| compound | space group | method | result |
|---|---|---|---|
| TiFeNiPt | P4/mmm | LDA | ρ_calc 12.18 g/cc; density of states at the Fermi level 0.78 per eV per atom |
| CaHgO2 | R-3m, #166 | an optimally tuned hybrid (PBE-based) | SR exact-exchange weight from optimal tuning 24.7 %; Wannier function spread (tuning orbital) 1.04 Å² |